First-principles data

According to r2SCAN and HSE06, Ca2 Mo1 O6 Sn1 (P2<sub>1</sub>/c, monoclinic) has a static dielectric constant of 18.9.

According to PBEsol+DMFT at 600 K, Pm3Nb2N6 (I4/mmm) (remark: 4f levels left out) has a magnetic ions' share of the states at the poorer edge of the gap by DMFT, taken as 0 if there is no gap or a wide band sets it of 0.00 %.

According to DFT-r2SCAN, Al2 La3 Ni7 (R-3m, rhombohedral) has a mean Bader basin volume (La) of 20.2 Å³, a mean Bader basin volume (Ni) of 16.4 Å³ and a mean Bader basin volume (Al) of 8.2 Å³.

According to DFT-r2SCAN, the (11-21) facet of Ga1 Hf1 Ni1 (P-62m, hexagonal) (terminated by NiGa over Hf and, on the other side, terminated by 2 Ni over 2 Hf) has a mean surface energy of 1.97 J/m² and a mean tensile surface stress averaged over directions of 1.9 N/m.